Computed values

## V6C5 (P3112)
r²SCAN results
CV at 50 K: 8 J/(mol K)
CV at 100 K: 48 J/(mol K)
CV at 200 K: 132 J/(mol K)
CV at 298 K: 185 J/(mol K)
CV at 600 K: 245 J/(mol K)
CV at 1000 K: 263 J/(mol K)